## Fr2Na3BrCl4 (space group Cm)
DFT-PBEsol results
transverse sound velocity v<sub>t</sub> of the polycrystalline aggregate: 1.463 km/s
θ<sub>D</sub> from elastic constants: 154.5 K

## Ni<sub>2</sub>Pt<sub>5</sub>Co (space group I4/mmm, tetragonal)
EAM (force field) results
transverse sound velocity v<sub>t</sub> of the polycrystalline aggregate: 1.951 km/s
θ<sub>D</sub> from elastic constants: 276.2 K

## Zr2Cu3Si (space group R-3m)
DFT-PBEsol results
transverse sound velocity v<sub>t</sub> of the polycrystalline aggregate: 3.148 km/s
θ<sub>D</sub> from elastic constants: 427.5 K

## ordered CuIn<sub>0.5</sub>Al<sub>0.5</sub>SSe (space group P1, triclinic)
HISS results
transverse sound velocity v<sub>t</sub> of the polycrystalline aggregate: 2.530 km/s
θ<sub>D</sub> from elastic constants: 303.5 K

## ordered Mg<sub>0.4</sub>Cd<sub>0.5</sub>Hg<sub>0.1</sub>Te (space group C222, orthorhombic)
PET-MAD-S 1.6 (machine-learned potential) results
transverse sound velocity v<sub>t</sub> of the polycrystalline aggregate: 1.458 km/s
θ<sub>D</sub> from elastic constants: 150.1 K

## Sc6SiGe2Se3 (space group C2/m)
PET-OMat-S (machine-learned potential) results
transverse sound velocity v<sub>t</sub> of the polycrystalline aggregate: 3.051 km/s
θ<sub>D</sub> from elastic constants: 366.4 K

## ordered Sr<sub>0.5</sub>Ca<sub>0.5</sub>PdAg (space group Imm2, orthorhombic)
DFT-PBEsol results
transverse sound velocity v<sub>t</sub> of the polycrystalline aggregate: 2.095 km/s
θ<sub>D</sub> from elastic constants: 256.1 K

## IrTa (space group Cmcm, orthorhombic)
hybrid DFT (HSE06) results
transverse sound velocity v<sub>t</sub> of the polycrystalline aggregate: 2.566 km/s
θ<sub>D</sub> from elastic constants: 336.3 K

## InAl2Sb3 (space group Pmn21)
DFT-PBEsol results
transverse sound velocity v<sub>t</sub> of the polycrystalline aggregate: 2.331 km/s
θ<sub>D</sub> from elastic constants: 246.1 K

## WSrMg<sub>2</sub>O<sub>6</sub> (space group C2/m, monoclinic)
DFT-PBEsol results
transverse sound velocity v<sub>t</sub> of the polycrystalline aggregate: 3.222 km/s
θ<sub>D</sub> from elastic constants: 453.4 K

## SrMgO4 (space group C2)
DFT-PBEsol results
transverse sound velocity v<sub>t</sub> of the polycrystalline aggregate: 3.095 km/s
θ<sub>D</sub> from elastic constants: 450.1 K

## Ca4SeTe3 (space group Cmmm)
DFT (r2SCAN) results
transverse sound velocity v<sub>t</sub> of the polycrystalline aggregate: 2.605 km/s
θ<sub>D</sub> from elastic constants: 273.4 K

## ordered CaMgSn<sub>0.5</sub>Ge<sub>0.5</sub> (space group Imma, orthorhombic)
hybrid DFT (HSE06) results
transverse sound velocity v<sub>t</sub> of the polycrystalline aggregate: 3.131 km/s
θ<sub>D</sub> from elastic constants: 348.4 K

## Hf2Ta4Si3Ge (space group Amm2)
PET-MAD-S 1.6 (machine-learned potential) results
transverse sound velocity v<sub>t</sub> of the polycrystalline aggregate: 2.915 km/s
θ<sub>D</sub> from elastic constants: 378.2 K

## YAgTe2 (space group C2/m)
DFT-PBEsol results
remark: doubtful: it relaxed to a cell whose proportions differ from the given one's by over 8%
transverse sound velocity v<sub>t</sub> of the polycrystalline aggregate: 1.826 km/s
θ<sub>D</sub> from elastic constants: 202.4 K

## FeMn<sub>3</sub>Sc<sub>2</sub> (space group R-3m, rhombohedral)
DFT-PBEsol results
transverse sound velocity v<sub>t</sub> of the polycrystalline aggregate: 2.746 km/s
θ<sub>D</sub> from elastic constants: 388.2 K